First-principles data

[r²SCAN] YIrAl (Pnma): unit cell volume (12 atoms) = 229.0 Å³
[N12] antiperovskite Ti3InC (Pm-3m): unit cell volume (Z = 1) = 73.47 Å³
[PET-OMAD-S (machine-learned potential)] Au2PbSnTe4 (I-4): unit cell volume (Z = 2) = 564.3 Å³, volume per atom = 35.27 Å³
[r2SCAN+rVV10] Ba₂InO (Cmcm): unit cell volume = 459.8 Å³, number of formula units Z = 4
[r²SCAN] Li₄Mg₂₄Zn₈Hf₃O₄₀ (P1): unit cell volume (Z = 1) = 757.6 Å³
[LDA+U] zinc metastannate (R32): unit cell volume (hexagonal axes) = 331.5 Å³, number of atoms in the cell = 30
[HSE] AgAuSn₄Bi₆ (P1): unit cell volume = 446.1 Å³, number of atoms in the cell = 12, volume per atom = 37.18 Å³
[r²SCAN] CsCl-type ruthenium monosilicide (Pm3̄m): unit cell volume (2 atoms) = 24.72 Å³, volume per atom = 12.36 Å³
[HSE] VCu3 (Fm-3m): unit cell volume = 194.1 Å³, number of atoms in the cell = 16
[r²SCAN] Ni6GeS2 (I4mm): unit cell volume = 220.7 Å³, number of formula units Z = 2
[SevenNet-l3i5 (machine-learned potential)] Ca₂Cu₃O₅ (Cmmm): unit cell volume = 242.4 Å³, number of atoms in the cell = 20
[r²SCAN] LaCrTeO₆ (P3̄1c): unit cell volume = 240.8 Å³, number of formula units Z = 2
[r²SCAN] ordered Ti₃Si₄Te₀.₅S₀.₅ (Imm2): unit cell volume (32 atoms) = 500.2 Å³
[LDA] tungsten trisulfide (Pm3̄m): unit cell volume = 97.29 Å³, number of atoms in the cell = 4, volume per atom = 24.32 Å³
[rev-vdW-DF2] CsGeI3 (R3m): unit cell volume (hexagonal axes) = 633.6 Å³, number of atoms in the cell = 15
[r2SCAN+rVV10] ottemannite tin sesquisulfide: unit cell volume (20 atoms) = 475.0 Å³
[revPBE+D3(BJ)] CsCl-type LaAg (Pm3̄m): unit cell volume (2 atoms) = 52.78 Å³, volume per atom = 26.39 Å³
[SCAN+rVV10] MgHg4SeTe4 (Imm2): unit cell volume (20 atoms) = 647.4 Å³
[r²SCAN] nickel (Pm3̄n): unit cell volume (8 atoms) = 85.94 Å³
[r²SCAN] Ca₈Mg₂In (Imm2): unit cell volume (22 atoms) = 793.8 Å³
[r²SCAN] TiMoN₂ (R3̄m): unit cell volume (hexagonal axes) = 116.9 Å³, number of atoms in the cell = 12
[PET-OMat-S (machine-learned potential)] ScAl₂B₂N₅ (R3m): unit cell volume (hexagonal axes) = 285.6 Å³, number of formula units Z = 3
[r²SCAN] Ba₄AlSi₃ (Pmm2): unit cell volume (Z = 1) = 265.9 Å³, volume per atom = 33.24 Å³
[mBEEF] TaW₄ (I4/mmm): unit cell volume = 157.3 Å³, number of atoms in the cell = 10